DFT results

PBEsol+U run on SrV3O7 [Pnma] finished: static dielectric constant = 7.8
r2SCAN+rVV10 and HSE06 run on Ag2OF3 [P-1, triclinic] finished: static dielectric constant = 7.9